Computed values

Nb2Pb2C in P-3m1 was studied in DFT (r2SCAN), where its volume per atom equals 20.6 Å³ per atom. Within hybrid DFT (HSE06), CoAuSe2 in R-3m is found to have a calculated E_g^dir of 2.20 eV, a bandgap calculated with spin–orbit coupling (SOC) of 0.36 eV and a calculated direct band gap with SOC of 2.18 eV. Y3N2 in R-3m was studied in r2SCAN+rVV10, where its lattice strain on going from bulk to free-standing monolayer equals -0.3 %, its centre-to-centre layer separation in the crystal equals 8.72 Å and its minimum interatomic separation between neighbouring layers equals 3.85 Å. Within DFT (r2SCAN), CaRb2Cl2Br2 in I4/mmm (remark: doubtful) is found to have a direction-averaged hole mass m_h (harmonic mean) of 2.294 m₀.